Calculated properties

According to r2SCAN, BaRhF5 (P212121) has an elastic constant (C11) of 66.9 GPa, an elastic constant (C12) of 42.9 GPa, an elastic constant (C13) of 37.7 GPa, an elastic constant (C22) of 84.0 GPa, an elastic constant (C23) of 43.9 GPa and an elastic constant (C33) of 115 GPa.
According to PBEsol+SOC, UNi4In (F-43m) has a density of states within about 0.2 eV of the Fermi level of 1.506 states/eV per atom and a largest spin moment on one atom of 0.048 μB.
At the r2SCAN+U level, CuCrF6 (#148) shows a calculated least direct gap of 0.65 eV.
According to EV93, an AgCuGa4(101) slab (#123) (3.4 Å thin film) has a calculated band gap of 0.00 eV.
At the r2SCAN level, dichromium carbide (#164) shows a states at the Fermi level of 0.71 per eV per atom.
At the PBEsol level, TlBiSTe (#160) shows a shear modulus (Hill average) of 21.23 GPa, a Young's modulus (Hill average) of 53.85 GPa, an elastic constant C11 of 75.14 GPa, an elastic constant C12 of 22.56 GPa and an elastic constant C13 of 28.47 GPa.
According to r2SCAN, Ca3NiSn3 (C2/m) has an energy of formation of -0.65 eV per atom.
At the r2SCAN level, Sr2Cu4GeP3 (P-4m2) shows a permittivity at 633 nm (ε1) of 1.1 and a permittivity at 633 nm (ε2) of 6.2.
At the r2SCAN level, a SrLa2Al3O9(201) slab (#123) shows a work function of 5.10 eV.
At the r2SCAN level, Ba4Au3Al (#25) shows a shear modulus of 11.0 GPa, a Young's modulus of 29.2 GPa, a Poisson ratio of 0.33, a density of 6.95 g/cm³, a hydrostatic bulk modulus of 27.3 GPa and a universal anisotropy index of 0.42.
At the r2SCAN level, Sr2Zn3As2O2 (#139) shows an elastic constant (C11) of 169 GPa, an elastic constant (C12) of 64.9 GPa, an elastic constant (C13) of 36.8 GPa, an elastic constant (C33) of 95.9 GPa, an elastic constant (C44) of 40.8 GPa and an elastic constant (C66) of 57.6 GPa.
According to r2SCAN, Rb3GaO3 (#12) (T = 300 K) has a frequency below which heat is carried (50%) of 38 cm-1 and a frequency below which heat is carried (90%) of 298 cm-1.
At the HSE06 level, TcOF2 (#52) shows a calculated least direct gap of 2.56 eV.
According to r2SCAN+rVV10 shifted to the HSE06 gap, KZnAsCl6 (#149) has an onset of direct absorption at 1 per μm of 4.42 eV, a calculated onset above band gap of 0.01 eV, an onset of direct absorption at 10 per μm of 4.49 eV, a direct absorption at 589 nm of 0.00 per μm and an efficiency of an ideal solar cell 0.5 μm thick by direct absorption of 0.0 %.
According to r2SCAN, CaAlAs (#62) has a sunlight absorbed by an opaque piece of 61 %, a daylight through a 10 nm film of 33 %, a width of hyperbolic range of 0.07 eV and a mean interband ε2 from 800 to 2500 nm of 6.6.
According to r2SCAN, a CrB-type ScGa(010) slab has a work function of 3.27 eV.
According to r2SCAN, Ce3Ir2B2N3 (#139) has an absorption of a small sphere in water (400 to 700 nm) of 12 μm²/μm³ and an absorption of a small sphere in water (700 to 1350 nm) of 7.5 μm²/μm³.
At the r2SCAN level, TiGaSi (Cmcm) (-2.4% biaxial strain in the (001) plane) shows a lowest optical phonon at the zone centre (negative if imaginary) of 116.3 cm⁻¹.
According to LDA, Ga5H9 (#107) has a volume of 14.0 Å³ per atom.
According to r2SCAN+rVV10, tetragonal TlSe (I4/mcm) has a bulk over shear modulus of 2.01, a longitudinal sound speed of 2.48 km/s, a transverse sound speed of 1.36 km/s, a mean sound speed of 1.51 km/s, a Debye temperature of 148 K and a minimum lattice thermal conductivity of 0.31 W/(m K). In experiments on it, the Debye temperature is 180 K (tetragonal).
According to r2SCAN, Sc5FeCu4 (P4/mmm) has a states at the Fermi level per eV per atom of its element (Sc 3d) of 0.79, a states at the Fermi level per eV per atom of its element (Fe 3d) of 1.57 and a states at the Fermi level per eV per atom of its element (Cu 3d) of 0.11.
At the r2SCAN level, Pt4CuZnAl2 (R-3m) shows a permittivity at 633 nm (ε1) of -5.4 and a permittivity at 633 nm (ε2) of 9.8.
At the HSE06 level, Ta2CrFe (#225) ((001) biaxial strain, ε = +1%) shows a lowest optical phonon at the zone centre (negative if imaginary) of 165.6 cm⁻¹.
According to r2SCAN+U, CuNiCr2O8 (#12) has a largest spin moment within a sphere of 1.66 μB.